We ran r2SCAN meta-GGA on Sr3YIrO6 in R-3c and found that its elastic constant (C11) is 184 GPa, its elastic constant (C12) is 79.3 GPa, its elastic constant (C13) is 73.8 GPa, its elastic constant (C33) is 263 GPa, its elastic constant (C44) is 68.5 GPa and its elastic constant (C14) is 11.2 GPa.

We ran r2SCAN+rVV10 on C2H7GdO8S in P-1 and found that its elastic constant (C11) is 123 GPa, its elastic constant (C12) is 25.5 GPa, its elastic constant (C13) is 42.7 GPa, its elastic constant (C22) is 107 GPa, its elastic constant (C23) is 28.7 GPa and its elastic constant (C33) is 70.2 GPa.

We ran r2SCAN meta-GGA on Mg5Tl2 in Ibam and found that its elastic constant (C44) is 23.1 GPa, its elastic constant (C55) is 27.9 GPa and its elastic constant (C66) is 12.3 GPa.

We ran r2SCAN meta-GGA on Ga4S7Sn in Pc and found that its elastic constant (C11) is 86.1 GPa, its elastic constant (C12) is 18.0 GPa, its elastic constant (C13) is 11.6 GPa, its elastic constant (C22) is 64.7 GPa, its elastic constant (C23) is 15.3 GPa and its elastic constant (C33) is 71.9 GPa.

We ran r2SCAN meta-GGA on AlFe2Ni8 in C2/m and found that its elastic constant (C46) is 2.7 GPa.

When BrNa3O antiperovskite is calculated with r2SCAN meta-GGA, the elastic constant (C11) is 74.7 GPa, the elastic constant (C12) is 16.8 GPa and the elastic constant (C44) is 23.4 GPa.

When Al2CHf4N in P-3m1 is calculated with r2SCAN meta-GGA, the elastic constant (C11) is 303 GPa, the elastic constant (C12) is 64.9 GPa, the elastic constant (C13) is 97.2 GPa, the elastic constant (C33) is 266 GPa, the elastic constant (C44) is 124 GPa and the elastic constant (C14) is 0.1 GPa.

When C6MgTa5 in C2/m is calculated with r2SCAN meta-GGA, the elastic constant (C11) is 591 GPa, the elastic constant (C12) is 145 GPa, the elastic constant (C13) is 164 GPa, the elastic constant (C22) is 595 GPa, the elastic constant (C23) is 168 GPa and the elastic constant (C33) is 564 GPa.

We ran r2SCAN+rVV10 on C8H18Br4Si2 in P-1 and found that its elastic constant (C24) is -0.8 GPa, its elastic constant (C25) is -0.7 GPa, its elastic constant (C26) is 1.4 GPa, its elastic constant (C34) is -1.2 GPa, its elastic constant (C35) is 1.3 GPa and its elastic constant (C36) is -1.2 GPa.

When C15H26O3S in P1 is calculated with r2SCAN+rVV10, the elastic constant (C11) is 20.4 GPa, the elastic constant (C12) is 7.5 GPa, the elastic constant (C13) is 7.1 GPa, the elastic constant (C22) is 20.6 GPa, the elastic constant (C23) is 6.5 GPa and the elastic constant (C33) is 26.6 GPa.

We ran r2SCAN+rVV10 on hexagonal TeZn in P63mc and found that its elastic constant (C11) is 87.4 GPa, its elastic constant (C12) is 38.7 GPa, its elastic constant (C13) is 27.6 GPa, its elastic constant (C33) is 105 GPa and its elastic constant (C44) is 20.2 GPa.

We ran r2SCAN meta-GGA on ordered Sr1.5Ca1.5Pd2 in Amm2 and found that its elastic constant (C44) is 16.2 GPa, its elastic constant (C55) is 23.3 GPa and its elastic constant (C66) is 22.6 GPa.

We ran r2SCAN meta-GGA on N3ScZr2 in P-3m1 and found that its elastic constant (C11) is 466 GPa, its elastic constant (C12) is 130 GPa, its elastic constant (C13) is 142 GPa, its elastic constant (C33) is 450 GPa, its elastic constant (C44) is 179 GPa and its elastic constant (C14) is 18.6 GPa.

We ran r2SCAN meta-GGA on Co2Ni4Zn in C2/m and found that its elastic constant (C46) is 7.3 GPa.

When Al2CrCu in P4/mmm is calculated with r2SCAN meta-GGA, the elastic constant (C11) is 214 GPa, the elastic constant (C12) is 10.1 GPa, the elastic constant (C13) is 92.7 GPa, the elastic constant (C33) is 140 GPa, the elastic constant (C44) is 111 GPa and the elastic constant (C66) is 27.1 GPa.

When ordered Ta0.5Nb0.5 in P21/m is calculated with r2SCAN meta-GGA, the elastic constant (C11) is 249 GPa, the elastic constant (C12) is 159 GPa, the elastic constant (C13) is 157 GPa, the elastic constant (C22) is 248 GPa, the elastic constant (C23) is 158 GPa and the elastic constant (C33) is 252 GPa.

We ran r2SCAN+rVV10 on C30H34O2 in P-1 and found that its elastic constant (C45) is 0.2 GPa, its elastic constant (C46) is -0.8 GPa and its elastic constant (C56) is -2.2 GPa.

We ran r2SCAN+U on Ba2FeO5Sc in Cmc21 and found that its elastic constant (C44) is 43.4 GPa, its elastic constant (C55) is 40.5 GPa and its elastic constant (C66) is 51.6 GPa.

When Bi25O38 in P1 is calculated with r2SCAN meta-GGA, the elastic constant (C24) is 2.1 GPa, the elastic constant (C25) is -2.2 GPa, the elastic constant (C26) is 10.1 GPa, the elastic constant (C34) is 2.4 GPa, the elastic constant (C35) is -0.4 GPa and the elastic constant (C36) is -4.1 GPa.

When FePt5 in C2/m is calculated with r2SCAN meta-GGA, the elastic constant (C11) is 333 GPa, the elastic constant (C12) is 206 GPa, the elastic constant (C13) is 212 GPa, the elastic constant (C22) is 391 GPa, the elastic constant (C23) is 158 GPa and the elastic constant (C33) is 389 GPa.

We ran r2SCAN meta-GGA on Pt5Zn3 in Cmmm and found that its elastic constant (C11) is 259 GPa, its elastic constant (C12) is 189 GPa, its elastic constant (C13) is 179 GPa, its elastic constant (C22) is 288 GPa, its elastic constant (C23) is 180 GPa and its elastic constant (C33) is 282 GPa.

We ran r2SCAN+rVV10 and r2SCAN on W2TeSe3 in P3m1 and found that its elastic constant (C11) is 187 GPa, its elastic constant (C12) is 36.8 GPa, its elastic constant (C13) is 11.4 GPa, its elastic constant (C33) is 48.2 GPa, its elastic constant (C44) is 16.7 GPa and its elastic constant (C14) is 0.0 GPa.

We ran r2SCAN+rVV10 on C10H22Br2N2 in C2/c and found that its elastic constant (C46) is 2.0 GPa.

We ran r2SCAN+rVV10 on C6H5AsN2S2 in P-1 and found that its elastic constant (C44) is 3.7 GPa, its elastic constant (C55) is 5.6 GPa, its elastic constant (C66) is 10.2 GPa, its elastic constant (C14) is -0.7 GPa, its elastic constant (C15) is -1.3 GPa and its elastic constant (C16) is 1.3 GPa.